- monoclinic Zn2O [P2_1, no. 4]: DFT-r2SCAN D_calc 6.26 g cm⁻³, energy above the lowest-energy combination of other phases 46 meV atom⁻¹, cohesive energy 2.97 eV per atom, DOS at the Fermi level 0.09 per eV per atom
- Sr2Au3Bi [Fmmm]: DFT-r2SCAN CIE L* 73, color coordinate a* 6, CIE b* 2, CIELAB chroma C* 6